{"formula": "monoclinic K2MgNp2Se6", "sg": "No. 12", "xc": "r2SCAN+rVV10", "field gradient Vzz (K) [×10²¹ V/m²]": -1.46, "field gradient's asymmetry (K)": 0.03, "quadrupole coupling size (K) [MHz]": 2.13, "highest NQR line (K) [MHz]": 1.06, "field gradient Vzz (Mg) [×10²¹ V/m²]": -0.30, "field gradient's asymmetry (Mg)": 0.19}